DFT results

* Cd2ZnSe3 (I-4m2): PBEsol (remark: without LO-TO splitting) highest phonon wavenumber at q = 0 (without LO–TO splitting) 205 cm-1
* ordered Ga0.5Al0.5As (P-4m2): PBEsol (remark: without LO-TO splitting) highest phonon wavenumber at q = 0 (without LO–TO splitting) 383 cm-1